Calculated properties

GaSiO3 (P-31m) by r²SCAN => highest longitudinal-optic (LO) polar mode frequency 942 cm⁻¹
YRhO3 (Pnma) by HSE06 => calculated direct gap Eg^dir 2.63 eV, calculated E_gap with SO coupling 2.61 eV
Zn2Si2As3P (C2), Al_Zn center, optimal growth conditions for forming the defect by r2SCAN with HSE06 band edges => defect formation energy at mid-gap 0.45 eV
La2AlSi (P21/m) by r²SCAN => calculated energy band gap 0.0 eV
Bi2MgTiO6 (R3) by r²SCAN => electron Fröhlich coupling constant 2.53, stabilisation energy of the electron polaron 160 meV, electron polaron mass 2.0 mₑ, hole polaron coupling constant (Froehlich alpha) 4.24, Eb (hole polaron) 275 meV, effective longitudinal optical phonon frequency 61 meV
TlAcSn2Cl8 (P-1) by r2SCAN+rVV10 => enthalpy of formation -1.7 eV atom⁻¹
Rh4SiSb3 (Pm) by r²SCAN => density of states at the Fermi level with spin-orbit coupling 0.34 per eV per atom
Ba4YCo3O12 (Cm) by r2SCAN+U => m*h,b 2.0 mₑ, effective hole mass along a direction tilted 10° from the normal to the a–b plane 5.6 mₑ, mh at 10° to [100] 30 mₑ
EuBr2·6H2O (P321) by r2SCAN+rVV10 => saturation magnetization 0.35 T
Ag6AsPS6 (R3) by PBEsol => reciprocal of the direction-averaged inverse hole effective mass 0.510 mₑ
Na2MgBr4 (Cmmm) by r²SCAN => bulk modulus B0 17 GPa
ScZn2Sn (P4/mmm) by r²SCAN (remark: metallic, and in good metals electrons carry most of the heat) => electronic contribution to the thermal conductivity at 300 K (Wiedemann–Franz law) 69 W/m·K, Pugh ratio (K/G) 1.48, longitudinal elastic wave velocity (vl) 4.85 km/s, transverse speed of sound 2.89 km/s, average speed of sound 3.20 km/s, θD 362 K, minimum lattice thermal conductivity 0.85 W/m·K
Ba3Al2N4 (C2/c) by r²SCAN => convex hull distance ΔE_hull 91 meV/atom, E_coh per atom 4.64 eV atom⁻¹, density ρ 5.51 g cm⁻³ [experiment: Ba3Al2N4 (orthorhombic, Pnna): density = 5.457 g/cm³ (single crystal, calculated from lattice parameters)]
Ni2Al (Pnma) by r²SCAN => (ρλ)_max (worst transport axis) 9.42 ×10⁻¹⁶ Ω m²
AlWO4 (C2/m), Cl_O center, on the 4i (0.1, 0, 0.8) site by r2SCAN with HSE06 band edges (remark: further charges may be stable) => emission FWHM at 300 K for hole capture in charge state 0 0.59 eV
PrCo2Ga8 (Pbam) by r²SCAN => 4p orbital population per Ga atom (occupied states) 2.1, centroid of the occupied Ga 4p PDOS (EF = 0) -4.33 eV
Ge(SH)2S (Imm2) by r2SCAN+rVV10 => electron m* (∥ a) 0.18 mₑ, electron effective mass along c 1.0 mₑ, electron mass parallel to the b-axis 1.5 mₑ
KAu4Sn2 (I-4c2) by r²SCAN => λ_dip (reflectance) 560 nm, reflectance at the dip 49 %
Ce2NCl3(110) surface (Ibam), a half-occupied layer of Cl termination above Cl by r2SCAN+U => azimuthally averaged tensile surface stress 0.3 N/m
HgI2-type ZnCl2 by r2SCAN+SOC => magnitude of the valence-band spin splitting 0.00 meV, valence-band linear Rashba/Dresselhaus spin-splitting coefficient 0.00 eV Å, conduction-band spin splitting Δc 0.00 meV, spin-splitting parameter α of the conduction band 0.00 eV Å
ZnAl10O16 (R3m), self-trapped hole by r²SCAN => trapping energy 0.95 eV, trap level above the valence band edge 2.32 eV, lattice deformation energy 1.37 eV, activation energy for hopping 0.31 eV
MnRh2Te2Se2 (C2/m) by r²SCAN => abs(m_spin) on Mn (SOC) 4.22 Bohr magnetons
Sc4Al3InO12 (P-1) by r²SCAN => reciprocal of the direction-averaged inverse hole effective mass 1.870 mₑ, highest Γ-point phonon frequency of the simulation cell 726.6 cm⁻¹
Ba3Si2As4 (C2/c) by HSE06+SOC => 900 K thermoelectric power (TEP) without doping -536 μV/K
La2Ir4SbAs3 (P-4m2) by r²SCAN => plasma frequency ωp 3.21 eV, root-mean-square Fermi velocity 4.26 ×10⁵ m/s, ρλ 21.9 ×10⁻¹⁶ Ω m², ħω_p,min 3.19 eV, ωp,max 3.22 eV, ρλ along the most favorable axis 20.3 ×10⁻¹⁶ Ω m²
Al5N3PAs (R3m), in the Ga5N3PAs lattice by r²SCAN => average distance from each atom to its closest neighbor 2.043 Å, average Al-site bond length (first coordination sphere) 2.111 Å
BaCuO2 (P3121) by r2SCAN+U => average Bader charge of Ba 1.54 e, average Bader charge of Cu 1.03 e, average Bader charge of O -1.29 e
K2GdF5 (Pnma), for T = 300 K by r²SCAN => upper cut-off frequency enclosing 50% of the integrated spectral thermal conductivity κ(ω) for 100 nm grains 46 cm⁻¹, upper cut-off frequency enclosing 90% of the integrated spectral thermal conductivity κ(ω) for 100 nm grains 173 cm⁻¹
Cd2AgGaTe4 (I-42m) by r²SCAN => bulk modulus B0 43 GPa
AlB2-type ScB2 by r²SCAN => softest optical mode frequency at q = 0 (negative if unstable) 419.4 cm⁻¹
Ba3GeO5 (P-43m) by r2SCAN+SOC => depth of the split-off band below the valence-band maximum 0.022 eV, magnitude of the valence-band spin splitting 0.00 meV, conduction-band spin splitting Δc 0.00 meV
GdPd2SiGe (Cmcm) by BEEF-vdW => net magnetization 1.4 μB per atom